In experiments on unstrained Ti2CS (MAX phase, P63/mmc), the Sommerfeld coefficient is 3.8 mJ/(mol K²) (low-temperature heat capacity). According to PBEsol+DMFT, Ti2CS [R3m] (on the lattice of Hf2CS) has an electronic heat capacity coefficient of 1.964 mJ/(mol K²).
According to r²SCAN, Al₃CaSi [I4mm] has a convex hull distance ΔE_hull of 64 meV atom⁻¹, a cohesive energy per atom of 3.73 eV/atom, an electronic density of states at the Fermi level N(E_F) of 0.44 per eV per atom, an unrenormalised electronic heat capacity coefficient of 5.15 mJ/(mol K²) and a crystallographic density D_x of 2.47 g cm⁻³.
At the r²SCAN level, ZnBiBa₂O₅ [Cmc2₁] shows a convex hull distance ΔE_hull of 101 meV atom⁻¹, a cohesive energy per atom of 4.46 eV/atom, an electronic density of states at the Fermi level N(E_F) of 0.16 per eV per atom, an unrenormalised electronic heat capacity coefficient of 3.33 mJ/(mol K²), a crystallographic density D_x of 6.98 g cm⁻³ and a formation energy E_f calculated with spin–orbit coupling (SOC) of -1.961 eV/atom.
According to r²SCAN, InRu₂Y₅ [I4/mcm] has a convex hull distance ΔE_hull of 2 meV atom⁻¹, a cohesive energy per atom of 4.87 eV/atom, an electronic density of states at the Fermi level N(E_F) of 0.67 per eV per atom, an unrenormalised electronic heat capacity coefficient of 12.72 mJ/(mol K²) and a crystallographic density D_x of 6.19 g cm⁻³.
According to PBEsol+DMFT, Ti₃O [R32] (cell parameters taken from Zr₃O) has an electronic heat capacity coefficient of 16.348 mJ/(mol K²).
At the PBEsol+DMFT level, WNiSe₄ [P2/c] shows an electronic heat capacity coefficient of 10.914 mJ/(mol K²).
According to PBEsol+DMFT, VNb₅N₃ [Cm] has an electronic heat capacity coefficient of 11.619 mJ/(mol K²).
Experiment gives CuAu (phase not stated) a standard entropy of 19.1 cal/(mol K) (298.15 K). According to GGA-PBEsol, L11 CuAu has a S_298.15 of 83.26 J/(mol K).
According to r²SCAN, ZrScGe₂ [P2/c] has a convex hull distance ΔE_hull of 4 meV atom⁻¹, a cohesive energy per atom of 5.25 eV/atom, an electronic density of states at the Fermi level N(E_F) of 0.30 per eV per atom, an unrenormalised electronic heat capacity coefficient of 2.84 mJ/(mol K²) and a crystallographic density D_x of 6.17 g cm⁻³.
According to r²SCAN, Co₂GeS₄ [Fd3̄m] has a vibrational contribution to the entropy at 50 K of 11.2 J/(mol K), a vibrational contribution to the entropy at 100 K of 46.9 J/(mol K), a vibrational contribution to the entropy at 200 K of 124.6 J/(mol K), a vibrational contribution to the entropy at 298 K of 184.1 J/(mol K), a vibrational contribution to the entropy at 600 K of 299.6 J/(mol K) and a vibrational contribution to the entropy at 1000 K of 387.1 J/(mol K).
At the r²SCAN level, amorphous W50Zr50 (remark: a learned potential made the glass) shows a density of states N(E_F) of 0.87 per eV per atom and a bare linear-in-T coefficient of the electronic specific heat of 2.5 ×10⁻⁴ k_B/K per atom.
At the PBEsol+DMFT level, L12 PtNi3 [Pm-3m] (-1.5% uniaxial strain along [110]) shows an electronic heat capacity coefficient of 37.464 mJ/(mol K²).
According to r²SCAN, Ca3Pt3In [Cmcm] has a convex hull distance ΔE_hull of 29 meV atom⁻¹, a cohesive energy per atom of 4.62 eV/atom, an electronic density of states at the Fermi level N(E_F) of 0.36 per eV per atom, an unrenormalised electronic heat capacity coefficient of 5.95 mJ/(mol K²), a crystallographic density D_x of 8.48 g cm⁻³ and a formation energy E_f calculated with spin–orbit coupling (SOC) of -0.922 eV/atom.
At the PBEsol+DMFT level, NiRuY₂ [P4/mmm] shows an electronic heat capacity coefficient of 5.236 mJ/(mol K²).
According to r²SCAN, Fe₅Mn [Amm2] has a convex hull distance ΔE_hull of 150 meV atom⁻¹, a cohesive energy per atom of 4.28 eV/atom, an electronic density of states at the Fermi level N(E_F) of 0.71 per eV per atom, an unrenormalised electronic heat capacity coefficient of 10.08 mJ/(mol K²) and a crystallographic density D_x of 7.34 g cm⁻³.
According to r2SCAN+rVV10, quasi-harmonic to first order, at constant pressure, with the electrons' part, if any, LiYS2 [R-3m] has a heat capacity at constant pressure at room temperature (r2SCAN) of 94.8 J/(mol K).
At the r²SCAN level, Ga₃Ni₂La₂ [C2/m] shows a convex hull distance ΔE_hull of 78 meV atom⁻¹, a cohesive energy per atom of 4.24 eV/atom, an electronic density of states at the Fermi level N(E_F) of 0.66 per eV per atom, an unrenormalised electronic heat capacity coefficient of 10.92 mJ/(mol K²) and a crystallographic density D_x of 7.43 g cm⁻³.
At the r²SCAN level, LaNiSiN [P4/nmm] shows a lowest Γ-point phonon frequency excluding acoustic modes (imaginary reported as negative) of 110.6 cm^-1, a directionally averaged linear coefficient of thermal expansion (CTE) at room temperature of 8.508 ppm/°C, a thermodynamic Grüneisen parameter γ_th at room temperature of 1.605, a constant-pressure heat capacity at room temperature of 86.84 J/(mol K) and a S_298.15 of 98.40 J/(mol K).
According to r²SCAN, Fe₇₃Hf₁₅Si₁₂ amorphous alloy (remark: a learned potential made the glass; some cells are partly ordered) has a S_vib at room temperature of 3.64 k_B per atom and a zero-point energy of 36.8 meV atom⁻¹.
At the r²SCAN level, BiMg₁₄Y [Amm2] shows a convex hull distance ΔE_hull of 89 meV atom⁻¹, a cohesive energy per atom of 1.95 eV/atom, an electronic density of states at the Fermi level N(E_F) of 0.39 per eV per atom, an unrenormalised electronic heat capacity coefficient of 14.6 mJ/(mol K²), a crystallographic density D_x of 2.80 g cm⁻³ and a formation energy E_f calculated with spin–orbit coupling (SOC) of -0.046 eV/atom.
At the PBEsol+DMFT at 600 K with a fixed double counting level, GaNi₆La₁₂ [Im3̄] shows a proportion of states on the magnetic ions at the poorer edge of the DMFT band gap, defined as 0 if the gap is absent or set by a broad band of 0.00 % and an electronic heat capacity coefficient by DMFT of 61.0 mJ/(mol K²).
At the r²SCAN level, Sm3Mn4Sn4 [Immm] shows a convex hull distance ΔE_hull of 0.0 meV atom⁻¹, an electronic density of states at the Fermi level N(E_F) of 0.54 per eV per atom, an unrenormalised electronic heat capacity coefficient of 14.0 mJ/(mol K²), a crystallographic density D_x of 7.46 g cm⁻³, a non-4f contribution to the total magnetic moment of 0.00 μB per formula unit and a formation energy E_f calculated with spin–orbit coupling (SOC) of -0.536 eV/atom.
According to GGA-PBEsol, AgAu [P6̄m2] has a S_298.15 of 89.28 J/(mol K).
At the harmonic phonons (r2SCAN+U, with PBEsol+U's Born charges) level, SrMgMn(PO4)2 [P-1] shows a vibrational entropy at 298 K (r2SCAN+U) of 238 J/(mol K), a phonon heat capacity at 298 K in the harmonic approximation (r2SCAN+U) of 221 J/(mol K), a lowest phonon frequency at cell-doubling wave vectors (r2SCAN+U, negative if imaginary) of 18 cm^-1, an upper limit over lower limit of the lowest-frequency gap in the r2SCAN+U phonon spectrum (set to 1 without a gap) of 1.04, an ω_max(Γ) (r2SCAN+U, no LO-TO splitting) of 1148 cm^-1 and a lowest phonon frequency ω_min in r2SCAN+U (negative if imaginary, otherwise set to 0) of 0 cm^-1.